Computed values

Q: What does DFT (PBEsol) give for Sc3Mo (space group No. 71)?
A: The cell volume per atom is 20.0 A^3/atom.

Q: What does PBEsol+D3(BJ) give for ordered AlAs0.2Sb0.8 (space group No. 82)?
A: The calculated smallest valence-to-conduction band gap at the same k-point is 1.408 eV.

Task: estimate the r2SCAN meta-GGA result for La2MgAl7 (space group No. 115).
Answer: real part of the dielectric function at 633 nm -2.0 and imaginary part of the relative permittivity at 633 nm 27

Task: estimate the r2SCAN meta-GGA result for Sr3O2(PO4) (space group Cmc21).
Answer: hole eff. mass (c direction) 1.1 mₑ and effective mass of holes in the a direction 19 mₑ

Q: What does r2SCAN+rVV10 with HSE06 band edges give for the tetragonal SrHBr(001)/hexagonal MoSe2(0001) interface?
A: The valence band offset E_v(SrHBr) − E_v(MoSe2) is -1.60 eV and the conduction band offset E_c(SrHBr) − E_c(MoSe2) is 1.77 eV.

Q: What does r2SCAN meta-GGA give for UPdGa5 (space group No. 123)?
A: The total DOS at the Fermi energy calculated with SOC is 0.43 per eV per atom.

Q: What does r2SCAN meta-GGA give for Sr2ZnO3 (space group C2/c)?
A: The bulk modulus B_0 is 91 GPa.

Task: estimate the r2SCAN meta-GGA result for HgZn4S3Se2 (space group No. 119).
Answer: m_h* (harmonic average over directions) 0.362 mₑ

Q: What does r2SCAN meta-GGA give for MoFe3Ni12 (space group No. 123)?
A: The first-neighbor distance r(Fe–Ni) is 2.46 Å, the nearest-neighbour spacing d(Ni–Ni) is 2.49 Å and the first-neighbor distance r(Mo–Ni) is 2.50 Å.

Task: estimate the r2SCAN meta-GGA result for LaNbO3 (space group No. 29).
Answer: calculated E_g (direct) 1.63 eV

Q: What does r2SCAN+U give for Cr3Am(BO3)4 (space group No. 5)?
A: The E_above_hull is 14 meV/atom, the ρ_calc is 5.33 g/cc and the formation energy E_f calculated with spin–orbit coupling (SOC) is -2.686 eV per atom.

Q: What does r2SCAN meta-GGA give for Nd2ThS5 (space group No. 62) (remark: 4f levels left out)?
A: The E_above_hull is 0.0 meV/atom, the ρ_calc is 5.97 g/cc and the formation energy E_f calculated with spin–orbit coupling (SOC) is -2.354 eV per atom.

Q: What does r2SCAN+rVV10 give for Hg2In2S (space group No. 166)?
A: The cell volume per atom is 24.0 A^3/atom.

Q: What does rMS-RPBEl give for Ta3In (space group No. 123) (+0.8% [001] uniaxial strain)?
A: The cell volume per atom is 18.7 A^3/atom.

Q: What does r2SCAN meta-GGA give for Ti4WRh3 (space group No. 123)?
A: The real part of the dielectric function at 633 nm is -0.83 and the imaginary part of the relative permittivity at 633 nm is 22.

Task: estimate the HSE06 hybrid DFT result for Gd2USe5 (space group Pnma).
Answer: calculated energy gap 1.56 eV